Simulation summary

Compound  Symmetry  Theory  Remark  Result
OsSbSe  P2_1/c  PET-OMAD-S (machine-learned potential)  -  unit cell volume 237.7 Å³; number of atoms in the cell 12
Cu2Mg2SiGeO8  Imm2  PBEsol  -  unit cell volume 274.2 Å³; number of formula units Z 2
MgLa  Fd-3m  r²SCAN  -  unit cell volume 482.6 Å³; number of formula units Z 8
HfZrRh4  F-43m  r²SCAN  -  unit cell volume (24 atoms) 390.2 Å³
Al3CuAs2Se2  P-4m2  PBEsol  -  unit cell volume (Z = 1) 176.4 Å³
PtRu3  Imm2  PBEsol  -  unit cell volume 109.8 Å³; number of atoms in the cell 8; volume per atom 13.72 Å³
ZnRu2Nb  P4/mmm  PET-MAD-S 1.6 (machine-learned potential)  -  unit cell volume 58.50 Å³; number of formula units Z 1
AlSrLiF6  F-43m  r²SCAN0  -  unit cell volume (36 atoms) 424.4 Å³; volume per atom 11.79 Å³
La2TeH4  R-3m  PBEsol  -  unit cell volume (hexagonal axes) 336.0 Å³; number of formula units Z 3
Sc3InN4  Pm-3m  PET-MAD-S 1.6 (machine-learned potential)  -  unit cell volume 93.25 Å³; number of formula units Z 1
PdNaKAs2  Cmcm  PBEsol  -  unit cell volume 479.8 Å³; number of atoms in the cell 20
MoPt3Pd3  P63/m  vdW-DF3-opt2  -  unit cell volume (14 atoms) 210.9 Å³; volume per atom 15.06 Å³
NaSi2N3  Cmc2_1  r²SCAN  -  unit cell volume 253.0 Å³; number of atoms in the cell 24
Al3GaTe3Se  Immm  r²SCAN  -  unit cell volume (16 atoms) 382.4 Å³
SnMg4SeS2Te2  Pm  PBEsol  -  unit cell volume 448.7 Å³; number of atoms in the cell 20; volume per atom 22.43 Å³
GaScN2  R-3m  r²SCAN  -  unit cell volume (hexagonal axes) 125.2 Å³; number of formula units Z 3
Al2NiCo  Cm  MACE-MPA-0 (machine-learned potential)  -  unit cell volume (8 atoms) 96.38 Å³
C4S6  P2_1/c  BEEF-vdW  doubtful: it relaxed to a cell whose proportions differ from the given one's by over 8%  unit cell volume 460.8 Å³; number of atoms in the cell 20; volume per atom 23.04 Å³
hexagonal CdS  -  PBEsol  -  unit cell volume (Z = 2) 98.45 Å³
Cs4Pb2Cl4I3Br  Amm2  optB88-vdW  -  unit cell volume 1168 Å³; number of atoms in the cell 28
Ca3Au2Hg2Sb4  P-3m1  PET-OMAD-S (machine-learned potential)  -  unit cell volume 285.5 Å³; number of atoms in the cell 11; volume per atom 25.95 Å³
VTaSi2SbP  P4mm  PBEsol  -  unit cell volume (Z = 1) 93.05 Å³
Ca2YCd2  P4/mbm  r²SCAN  -  unit cell volume 303.8 Å³; number of formula units Z 2; volume per atom 30.38 Å³
WGaBa2O6  R-3m  r²SCAN+U  -  unit cell volume (hexagonal axes, 60 atoms) 823.8 Å³; volume per atom 13.73 Å³